Computed values

r2SCAN with HSE06 band edges gives As replacing Si (AsSi) in dibarium trisilicate [#14] (Wyckoff site 4e at 0.15, 0.18, 0.39, growth conditions giving the lowest defect formation energy) an energy of formation for net charge +1 with the electron chemical potential at the VBM of -1.97 eV, an energy of formation for net charge 0 with the electron chemical potential at the VBM of 2.11 eV and an energy of formation for net charge -1 with the electron chemical potential at the VBM of 5.21 eV. r2SCAN with HSE06 band edges predicts that N on S's site in pyrite-type CdS2 [Pa-3] (in the growth that favours it most) (remark: further charges may be stable) has an energy of formation for net charge +1 with the electron chemical potential at the VBM of 4.01 eV and an energy of formation for net charge -1 with the electron chemical potential at the VBM of 4.19 eV. r2SCAN with HSE06 band edges predicts that N replacing Te (NTe) in Zn₂TeS [#8] (lattice site 2a (0.43 0 0.79), growth environment most favourable for its incorporation) has an energy of formation for net charge 0 with the electron chemical potential at the VBM of 2.63 eV and an energy of formation for net charge -1 with the electron chemical potential at the VBM of 2.67 eV. r2SCAN with HSE06 band edges predicts that a vacancy on the Y sublattice (VY) in Y₃AlO₆ [#36] (8b (0.19 0.39 0.04), allowed μi giving the lowest defect E_form) has an energy of formation for net charge -3 with the electron chemical potential at the VBM of 10.60 eV. r2SCAN+rVV10 with HSE06 band edges gives a vacancy on the Ge sublattice (VGe) in Cd₂Ge₂As₃P [#5] (under the most favorable growth conditions for the defect) an energy of formation for net charge +2 with the electron chemical potential at the VBM of 1.60 eV, an energy of formation for net charge 0 with the electron chemical potential at the VBM of 1.44 eV, an energy of formation for net charge -1 with the electron chemical potential at the VBM of 2.44 eV, an energy of formation for net charge -2 with the electron chemical potential at the VBM of 3.31 eV and an energy of formation for net charge -3 with the electron chemical potential at the VBM of 4.78 eV. r2SCAN with HSE06 band edges predicts that Zr replacing Y (ZrY) in yttrium disilicate [#11] (under the most favorable growth conditions for the defect) (remark: further charges may be stable) has an energy of formation for net charge +1 with the electron chemical potential at the VBM of -3.48 eV, an energy of formation for net charge 0 with the electron chemical potential at the VBM of 1.83 eV, an energy of formation for net charge -1 with the electron chemical potential at the VBM of 8.00 eV, an energy of formation for net charge -2 with the electron chemical potential at the VBM of 13.99 eV and an energy of formation for net charge -3 with the electron chemical potential at the VBM of 20.54 eV. r2SCAN+rVV10 with HSE06 band edges predicts that Mn replacing Th (MnTh) in thorium nitride bromide [#129] (under the most favorable growth conditions for the defect) (remark: further charges may be stable) has an energy of formation for net charge +3 with the electron chemical potential at the VBM of 1.82 eV, an energy of formation for net charge +2 with the electron chemical potential at the VBM of 1.61 eV, an energy of formation for net charge 0 with the electron chemical potential at the VBM of 2.51 eV, an energy of formation for net charge -1 with the electron chemical potential at the VBM of 3.00 eV and an energy of formation for net charge -2 with the electron chemical potential at the VBM of 5.84 eV. r2SCAN with HSE06 band edges gives Dy vacancy in DyOF [R-3m] (in the growth that favours it most) an energy of formation for net charge +2 with the electron chemical potential at the VBM of 2.90 eV, an energy of formation for net charge +1 with the electron chemical potential at the VBM of 3.92 eV, an energy of formation for net charge 0 with the electron chemical potential at the VBM of 5.76 eV, an energy of formation for net charge -2 with the electron chemical potential at the VBM of 9.58 eV and an energy of formation for net charge -3 with the electron chemical potential at the VBM of 11.73 eV. r2SCAN with HSE06 band edges gives a Si-on-Ga antisite (SiGa) in AgGaSiS₄ [#82] (under the most favorable growth conditions for the defect) an energy of formation for net charge +1 with the electron chemical potential at the VBM of -0.94 eV and an energy of formation for net charge -1 with the electron chemical potential at the VBM of 4.73 eV. r2SCAN with HSE06 band edges gives Ni replacing Cu (NiCu) in Ag₂CuAsO₄ [#1] (under the most favorable growth conditions for the defect) (remark: further charges may be stable) an energy of formation for net charge +1 with the electron chemical potential at the VBM of 0.06 eV. r2SCAN with HSE06 band edges predicts that Zn replacing Cu (ZnCu) in Cu₂MgSiS₄ [#31] (under the most favorable growth conditions for the defect) has an energy of formation for net charge +1 with the electron chemical potential at the VBM of -0.26 eV and an energy of formation for net charge -1 with the electron chemical potential at the VBM of 4.88 eV. r2SCAN with HSE06 band edges gives F replacing O (FO) in Mg₅CdO₆ [#12] (Wyckoff 8j, (x, y, z) = (0.24, 0.18, 0.24), defect E_f minimized over growth conditions) (remark: further charges may be stable) an energy of formation for net charge +1 with the electron chemical potential at the VBM of -1.78 eV and an energy of formation for net charge -1 with the electron chemical potential at the VBM of 7.93 eV. r2SCAN with HSE06 band edges gives Ca replacing La (CaLa) in lanthanum fluorocarbonate [#189] (under the most favorable growth conditions for the defect) (remark: further charges may be stable; The perfect crystal gains by a distortion that a defect or a carrier set off in another calculation, so it is probably unstable at 0 K, and these numbers are for the undistorted form) an energy of formation for net charge -1 with the electron chemical potential at the VBM of 2.66 eV. r2SCAN with HSE06 band edges predicts that Cr on Zr's site in Pb4ZrTi3O12 [I4mm] (in the growth that favours it most) has an energy of formation for net charge +2 with the electron chemical potential at the VBM of -0.92 eV, an energy of formation for net charge +1 with the electron chemical potential at the VBM of -0.56 eV, an energy of formation for net charge 0 with the electron chemical potential at the VBM of 0.38 eV and an energy of formation for net charge -1 with the electron chemical potential at the VBM of 1.56 eV. r2SCAN with HSE06 band edges predicts that a vacancy on the O sublattice (VO) in SrCu₂O₂ [#141] (under the most favorable growth conditions for the defect) (remark: further charges may be stable) has an energy of formation for net charge -4 with the electron chemical potential at the VBM of 15.49 eV. r2SCAN with HSE06 band edges predicts that Ni on Al's site in Ca3Al2P4 [C2/c] (in the growth that favours it most) has an energy of formation for net charge -3 with the electron chemical potential at the VBM of 5.25 eV. r2SCAN with HSE06 band edges gives O vacancy in SrSc2(SeO3)4 [P-1] (site 2i at 0.15 0.65 0.9, in the growth that favours it most) (remark: further charges may be stable) an energy of formation for net charge +2 with the electron chemical potential at the VBM of -2.52 eV, an energy of formation for net charge +1 with the electron chemical potential at the VBM of -0.56 eV and an energy of formation for net charge 0 with the electron chemical potential at the VBM of 1.93 eV. r2SCAN with HSE06 band edges predicts that a native S interstitial (Sᵢ) in HgBeS₂ [#122] (under the most favorable growth conditions for the defect) has an energy of formation for net charge +4 with the electron chemical potential at the VBM of 1.21 eV, an energy of formation for net charge +3 with the electron chemical potential at the VBM of 1.01 eV, an energy of formation for net charge +2 with the electron chemical potential at the VBM of 0.82 eV, an energy of formation for net charge +1 with the electron chemical potential at the VBM of 1.31 eV, an energy of formation for net charge 0 with the electron chemical potential at the VBM of 2.25 eV and an energy of formation for net charge -1 with the electron chemical potential at the VBM of 5.35 eV. r2SCAN with HSE06 band edges gives K replacing Ba (KBa) in BaGa(BO₃)F₂ [#176] (under the most favorable growth conditions for the defect) (remark: further charges may be stable) an energy of formation for net charge 0 with the electron chemical potential at the VBM of 1.93 eV and an energy of formation for net charge -1 with the electron chemical potential at the VBM of 3.47 eV. r2SCAN+rVV10 with HSE06 band edges gives S vacancy in RbKS [Pnma] (in the growth that favours it most) (remark: further charges may be stable) an energy of formation for net charge +2 with the electron chemical potential at the VBM of -2.86 eV, an energy of formation for net charge +1 with the electron chemical potential at the VBM of -1.73 eV and an energy of formation for net charge 0 with the electron chemical potential at the VBM of 0.87 eV. r2SCAN with HSE06 band edges gives La on Sr's site in Sr3Ga4O9 [P-1] (site 2i at 0.06 0.05 0.19, in the growth that favours it most) (remark: further charges may be stable) an energy of formation for net charge +1 with the electron chemical potential at the VBM of -3.29 eV. r2SCAN with HSE06 band edges gives Gd replacing Na (GdNa) in sodium lutetium sulfide [#166] (under the most favorable growth conditions for the defect) (remark: further charges may be stable) an energy of formation for net charge +2 with the electron chemical potential at the VBM of -5.17 eV. r2SCAN with HSE06 band edges predicts that La replacing Hg (LaHg) in Cu₂HgGeSe₂S₂ [#5] (under the most favorable growth conditions for the defect) has an energy of formation for net charge +1 with the electron chemical potential at the VBM of 0.93 eV and an energy of formation for net charge 0 with the electron chemical potential at the VBM of 1.69 eV. r2SCAN with HSE06 band edges predicts that N replacing Se (NSe) in CuAl₃P₂Se₂ [#115] (under the most favorable growth conditions for the defect) (remark: further charges may be stable) has an energy of formation for net charge 0 with the electron chemical potential at the VBM of 2.58 eV and an energy of formation for net charge -1 with the electron chemical potential at the VBM of 3.28 eV.